First-principles data

When orthorhombic Sr2GaSi in No. 38 is calculated with r²SCAN, the nearest neighbours (Ga–Si) is 2.58 Å, the nearest neighbours (Sr–Si) is 3.29 Å and the nearest neighbours (Sr–Ga) is 3.30 Å.
We ran r2SCAN+rVV10 on orthorhombic MoTe2 (molybdenum(IV) telluride) in No. 64 and found that its nearest neighbours (Mo–Te) is 2.72 Å.
When tetragonal SrCaLa2Ir in No. 123 is calculated with r²SCAN, the nearest neighbours (La–Ir) is 2.82 Å, the nearest neighbours (Ca–Ir) is 2.98 Å and the nearest neighbours (Sr–Ca) is 3.99 Å.
We ran r2SCAN+rVV10 on trigonal HgGeTe in No. 156 and found that its nearest neighbours (Ge–Te) is 2.82 Å and its nearest neighbours (Hg–Ge) is 2.95 Å.
When tetragonal Ni2PdZn4 in No. 139 is calculated with r²SCAN, the nearest neighbours (Ni–Zn) is 2.50 Å and the nearest neighbours (Pd–Zn) is 2.50 Å.
We ran r²SCAN on orthorhombic RbCoPu2S4 in No. 63 and found that its nearest neighbours (Co–S) is 2.32 Å, its nearest neighbours (Pu–S) is 2.77 Å and its nearest neighbours (Rb–S) is 3.30 Å.
When monoclinic Ru2Rh3Pt2 in No. 12 is calculated with r²SCAN, the nearest neighbours (Rh–Pt) is 2.67 Å, the nearest neighbours (Rh–Rh) is 2.67 Å and the nearest neighbours (Ru–Ru) is 2.68 Å.
We ran r2SCAN+rVV10 on hexagonal SrPtSb in No. 187 and found that its nearest neighbours (Pt–Sb) is 2.61 Å and its nearest neighbours (Sr–Pt) is 3.45 Å.
When Pb in Im-3m is calculated with r²SCAN, the nearest neighbours (Pb–Pb) is 3.43 Å.
When orthorhombic ScMg2Zr4 in No. 65 is calculated with r²SCAN, the nearest neighbours (Mg–Mg) is 3.10 Å, the nearest neighbours (Sc–Sc) is 3.10 Å and the nearest neighbours (Zr–Zr) is 3.10 Å.
We ran r²SCAN on orthorhombic Ag5SbS4Cl2 in No. 38 and found that its nearest neighbours (Sb–S) is 2.37 Å, its nearest neighbours (Ag–S) is 2.53 Å and its nearest neighbours (Ag–Cl) is 2.64 Å.
We ran r²SCAN on Ba2Au6Sn3 in P-62m and found that its nearest neighbours (Au–Sn) is 2.70 Å and its nearest neighbours (Ba–Au) is 3.45 Å.
We ran r2SCAN+rVV10 on RbNa2PuBr6 in R3 and found that its nearest neighbours (Pu–Br) is 2.88 Å, its nearest neighbours (Na–Br) is 2.89 Å and its nearest neighbours (Rb–Br) is 3.30 Å.
We ran r2SCAN+rVV10 on C12H9AuCl3N3 in P-1 and found that its nearest neighbours (C–H) is 1.08 Å, its nearest neighbours (C–N) is 1.32 Å, its nearest neighbours (C–C) is 1.35 Å, its nearest neighbours (Au–C) is 1.99 Å and its nearest neighbours (Au–Cl) is 2.31 Å.
When La3Ru2Sn7 in Cmmm is calculated with r²SCAN, the nearest neighbours (Ru–Sn) is 2.58 Å and the nearest neighbours (La–Sn) is 3.33 Å.
When triclinic (C4H4N2)(C6H2O4Cl2) in No. 2 is calculated with r2SCAN+rVV10, the nearest neighbours (H–O) is 1.03 Å, the nearest neighbours (C–H) is 1.08 Å, the nearest neighbours (C–O) is 1.23 Å, the nearest neighbours (C–N) is 1.33 Å, the nearest neighbours (C–C) is 1.36 Å and the nearest neighbours (C–Cl) is 1.72 Å.
We ran r2SCAN+rVV10 on trigonal KTmCdBr6 in No. 163 and found that its nearest neighbours (Tm–Br) is 2.75 Å, its nearest neighbours (Cd–Br) is 2.78 Å and its nearest neighbours (K–Br) is 3.22 Å.
When rhombohedral Cs2Mg3NpF12 in No. 166 is calculated with r²SCAN, the nearest neighbours (Mg–F) is 1.94 Å, the nearest neighbours (Np–F) is 2.18 Å and the nearest neighbours (Cs–F) is 3.24 Å.
We ran r²SCAN on tetragonal FeNiRh in No. 107 and found that its nearest neighbours (Fe–Ni) is 2.44 Å and its nearest neighbours (Fe–Rh) is 2.53 Å.
When Y2Pt4CuGe3 in P-4m2 is calculated with r²SCAN, the nearest neighbours (Pt–Ge) is 2.38 Å, the nearest neighbours (Pt–Cu) is 2.49 Å and the nearest neighbours (Y–Pt) is 3.19 Å.
When RbPtNpS3 in Cmcm is calculated with r2SCAN+rVV10, the nearest neighbours (Pt–S) is 2.36 Å, the nearest neighbours (Np–S) is 2.72 Å and the nearest neighbours (Rb–S) is 3.31 Å.
We ran r²SCAN on A15 elemental chromium and found that its nearest neighbours (Cr–Cr) is 2.25 Å.
We ran r²SCAN on tetragonal Nb2Mo in No. 139 and found that its nearest neighbours (Nb–Mo) is 2.78 Å.
When tetragonal LiHgPO4 in No. 113 is calculated with r2SCAN+rVV10, the nearest neighbours (P–O) is 1.54 Å, the nearest neighbours (Li–O) is 1.95 Å and the nearest neighbours (Hg–O) is 2.07 Å.